r2SCAN run on AlSiP (R3m), at 300 K finished: lattice component of thermal conductivity (κ_l) = 83 W/(m·K), lattice thermal conductivity without isotope scattering = 84 W/(m·K), κ_L at 100 nm grain size = 29 W/(m·K), lattice thermal diffusivity = 51 mm²/s, volumetric heat capacity at constant volume = 1.64 MJ/(m³ K), anharmonic linewidth/frequency (heat-capacity-weighted, %) = 0.30